Computed values

compound & symmetry & theory & result \\
\hline
NiMnFe2B4 & No. 6 & LDA & unit cell volume (Z = 1) 60.95 Å³; volume per atom 7.618 Å³ \\
KTl2ScCl6 & R-3 & r²SCAN+rVV10 & unit cell volume (hexagonal axes) 878.4 Å³; number of atoms in the cell 30 \\
gallium(III) telluride & Cc, no. 9 & HSE06 & unit cell volume (Z = 4) 643.4 Å³ \\
beryllium aluminate & Pnma, no. 62 & PET-MAD (a learned potential that was trained on r²SCAN), at its own relaxed structure and not DFT's & unit cell volume (Z = 4) 227.6 Å³ \\
TaPd$_{6}$Sn & P4/mmm, no. 123 & HSE06 & unit cell volume (Z = 1) 124.5 Å³ \\
cerium phosphate & P6$_{2}$22, no. 180 & PET-OMat-S (machine-learned potential) & unit cell volume 293.2 Å³; number of atoms in the cell 18; volume per atom 16.29 Å³ \\
AgLiZnS2 & I-4m2 & WC & unit cell volume (Z = 2) 169.2 Å³ \\
Ta$_{3}$Ge$_{2}$Si$_{4}$ & C2, no. 5 & PBE & unit cell volume (18 atoms) 274.3 Å³ \\
Nb$_{4}$V$_{2}$Cu$_{3}$Au & Amm2, no. 38 & PET-OMAD-S (machine-learned potential) & unit cell volume 297.1 Å³; number of atoms in the cell 20; volume per atom 14.86 Å³ \\
Cs3YBr6 & P42/m & r²SCAN+rVV10 & unit cell volume 755.0 Å³; number of formula units Z 2 \\
LaInBi$_{2}$ & P4/mmm, no. 123 & r²SCAN+rVV10 & unit cell volume (4 atoms) 123.6 Å³ \\
B2 ScAg & Pm-3m & PBE & unit cell volume 40.65 Å³; number of formula units Z 1 \\
CsRbCaH$_{4}$ & I4mm, no. 107 & PET-OMAD-S+D3(BJ) (machine-learned potential) & unit cell volume 282.6 Å³; number of atoms in the cell 14 \\
Cs$_{2}$Ge$_{2}$Se$_{5}$ & P-43m, no. 215 & r²SCAN+rVV10 & unit cell volume 724.3 Å³; number of atoms in the cell 18; volume per atom 40.24 Å³ \\
SnAgGe & F-43m, no. 216 & SOGGA & unit cell volume 263.7 Å³; number of formula units Z 4; volume per atom 21.97 Å³ \\
RbYV$_{2}$O$_{6}$ & P4/mmm, no. 123 & r²SCAN+U & unit cell volume 143.8 Å³; number of atoms in the cell 10; volume per atom 14.38 Å³ \\